formula & symmetry & system & method & remark & energy of formation [eV] \\
\hline
Ca3Ag8Ga & Cm & neutral Ca vacancy (next to 12 Ag, 3 Ca and 1 Ga), 36-atom cell, from the pure elements & r2SCAN+SOC & doubtful: it includes the strain energy of another functional's geometry & 1.54 \\
hexagonal AlC$_{2}$STi$_{4}$ & P-6m2 & neutral Al vacancy (V$_\text{Al}$), pure-element reservoirs, 32-atom supercell & r²SCAN & - & 2.96 \\
orthorhombic CdO$_{2}$Sn & Pmm2 & neutral Cd on the Sn site (Cd$_\text{Sn}$) (site 1 of 2), pure-element reservoirs, 24-atom supercell & PET-OMat-S+D3(BJ) (machine-learned potential) & doubtful: a label or description may not fit the structure that was computed & 1.52 \\
triclinic In$_{2}$PSb & P1 & neutral Sb on the In site (Sb$_\text{In}$) (site 2 of 4), pure-element reservoirs, 32-atom supercell & r2SCAN+D3(BJ)-ATM & doubtful & 1.85 \\
NaBa4B3N6 & Im-3m & neutral Na-on-Ba antisite, 28-atom cell, from the pure elements & r²SCAN & - & 3.34 \\
tetragonal Al$_{5}$Pt$_{4}$Rh & P4/m & neutral N interstitial (N$_\text{i}$), pure-element reservoirs, 30-atom supercell & r²SCAN & - & 1.25 \\
triclinic Ga$_{3}$In$_{4}$SeTe$_{6}$ & P-1 & neutral Te vacancy (V$_\text{Te}$) (next to 2 Ga and 4 In), pure-element reservoirs, 28-atom supercell & BEEF-vdW & doubtful: it includes the strain energy of another functional's geometry & 0.78 \\
monoclinic Au$_{2}$K$_{3}$P$_{2}$Rb & Pm & neutral Au on the Rb site (Au$_\text{Rb}$), pure-element reservoirs, 32-atom supercell & r²SCAN & - & 0.59 \\
CaLaAgSe3 & Cmcm & neutral Se-on-Ag antisite, 36-atom cell, from the pure elements & GGA-PBEsol & doubtful: the cell's symmetry or starting geometry may have kept it from a lower structure & 1.58 \\
tetragonal CoGa$_{4}$La$_{2}$Ru$_{3}$ & P-4m2 & neutral La self-interstitial (La$_\text{i}$), pure-element reservoirs, 30-atom supercell & GGA-PBEsol & - & 2.96 \\
rhombohedral Al$_{3}$CdGaSb$_{4}$Se & R3m & neutral Se vacancy (V$_\text{Se}$), Se-rich limit & r2SCAN+rVV10 & - & 3.00 \\
In7PAs4Sb2 & R3m & neutral As vacancy (site 3 of 4), 42-atom cell, from the pure elements & MACE-MPA-0 (machine-learned potential) & - & 1.58 \\
hexagonal Mg$_{15}$Si & P-6m2 & neutral N interstitial (N$_\text{i}$), in the silicon-rich limit, using a cell of 48 atoms & HSE06 & doubtful: it includes the strain energy of another functional's geometry & -1.13 \\
tetragonal PdPt$_{3}$Si$_{4}$Sr$_{2}$ & P-4m2 & neutral Sr on the Pt site (Sr$_\text{Pt}$) (4-fold site), pure-element reservoirs, 30-atom supercell & GGA-PBEsol & - & 3.15 \\
CsCl-type MgRh & Pm-3m & neutral Rh vacancy, Rh-rich & r²SCAN & - & 1.25 \\
trigonal Co$_{2}$Ga$_{3}$Ti$_{3}$ & P31m & neutral Co vacancy (V$_\text{Co}$), pure-element reservoirs, 24-atom supercell & GGA-PBEsol & - & 1.28 \\
Sn5GeSe6 & C2/m & neutral Se vacancy (site 1 of 2), 36-atom cell, from the pure elements & GGA-PBEsol & doubtful: the cell's symmetry or starting geometry may have kept it from a lower structure & 2.13 \\
tetragonal BaCaIr$_{2}$N$_{2}$ & P-4m2 & neutral Ir self-interstitial (Ir$_\text{i}$), pure-element reservoirs, 24-atom supercell & r²SCAN & doubtful & 3.45 \\
trigonal As$_{8}$Ga$_{3}$In$_{5}$ & P3m1 & neutral Ga on the In site (Ga$_\text{In}$) (site 3 of 3), pure-element reservoirs, 32-atom supercell & GGA-PBEsol & - & -0.18 \\
Cd3Sn3WO12 & R3 & neutral O vacancy (site 1 of 4), 38-atom cell, from the pure elements & HSE06 & - & 2.48 \\
cubic Cu$_{3}$LaO$_{12}$Ru$_{4}$ & Im-3 & neutral O vacancy (V$_\text{O}$), O-rich limit & r²SCAN & - & 3.67 \\
trigonal AgAl$_{6}$CuNi$_{2}$ & P3m1 & neutral Al vacancy (V$_\text{Al}$) (next to 1 Ag, 6 Al and 4 Ni), pure-element reservoirs, 40-atom supercell & WC & doubtful: it includes the strain energy of another functional's geometry & 2.13 \\
tetragonal CdMg$_{2}$O$_{4}$Zn & P4/mmm & neutral O vacancy (V$_\text{O}$) (next to 4 Cd and 2 Zn), pure-element reservoirs, 32-atom supercell & GGA-PBEsol & - & 2.78 \\
tetragonal B$_{4}$Co$_{4}$MgSc & P4/mmm & neutral Co on the B site (Co$_\text{B}$) (site 2 of 2), pure-element reservoirs, 40-atom supercell & GGA-PBEsol & - & 2.32 \\
orthorhombic InNOZn & Pca2$_{1}$ & neutral O vacancy (V$_\text{O}$), pure-element reservoirs, 32-atom supercell & r²SCAN & - & 4.17 \\
rhombohedral MgSe$_{5}$Te$_{2}$Zn$_{6}$ & R3m & neutral Te vacancy (V$_\text{Te}$) (next to 4 Zn), pure-element reservoirs, 42-atom supercell & SevenNet-l3i5+D3(BJ) (machine-learned potential) & - & 2.67 \\
monoclinic OTi$_{5}$ & C2/c & neutral N interstitial (N$_\text{i}$), in the titanium-rich limit, using a cell of 36 atoms & BEEF-vdW & doubtful: it includes the strain energy of another functional's geometry & -3.47 \\
tetragonal Be$_{2}$GeP$_{4}$Si & I-4 & neutral P vacancy (V$_\text{P}$), P-rich limit & r²SCAN & - & 3.18 \\
monoclinic As$_{3}$Ga$_{5}$InSb$_{3}$ & Pm & neutral In on the As site (In$_\text{As}$) (site 3 of 3), pure-element reservoirs, 24-atom supercell & r2SCAN+SOC & doubtful: it includes the strain energy of another functional's geometry & 1.70 \\
Zr4AuGaN2 & P-6m2 & neutral Ga vacancy, 32-atom cell, from the pure elements & HSE06 & doubtful: it includes the strain energy of another functional's geometry & 3.21 \\
cubic Ga$_{12}$Mg & Im-3 & neutral H interstitial (H$_\text{i}$), in the magnesium-rich limit, using a cell of 26 atoms & r²SCAN & - & 0.98 \\
triclinic AuS$_{2}$Sb & P-1 & neutral S vacancy (V$_\text{S}$) (site 1 of 2), pure-element reservoirs, 32-atom supercell & rVV10 & - & 1.36 \\